Task: estimate the r²SCAN + SOC result for holes in Ca6Ge2NF [Fm-3m] (remark: The undoped crystal's own electrons and holes change the coefficient by 10 μV/K or more up to 10¹⁸ per cm³ at 600 K and up to 10¹⁹ at 900 K, and the second set's often at heavier doping and lower temperature too. Those values hang on the gap, and on giving electrons and holes the same relaxation time. r2SCAN usually makes a gap too narrow. HSE06 gives these bands a gap of 0.66 eV).
Answer: thermoelectric power at 600 K and a carrier density of 1e+18 cm⁻³ 354 uV/K, thermoelectric power at 600 K and a carrier density of 1e+19 cm⁻³ 284 uV/K, thermoelectric power at 600 K and a carrier density of 1e+20 cm⁻³ 137 uV/K and thermoelectric power at 600 K and a carrier density of 1e+21 cm⁻³ 53 uV/K